First-principles data

formula & symmetry & method & result \\
\hline
osmium disilicide (OsSi$_2$) & No. 64 & r²SCAN+rVV10 & unit cell volume (Z = 16) 674.3 Å³ \\
Rb2SrSnBr6 & P21/c & PBE & unit cell volume 786.2 Å³; number of atoms in the cell 20 \\
NH$_4$CoPO$_4$·H$_2$O & No. 31 & r²SCAN+U+rVV10 & unit cell volume (28 atoms) 231.8 Å³ \\
NbS$_4$ & No. 10 & r²SCAN+rVV10 & unit cell volume 225.4 Å³; number of formula units Z 2 \\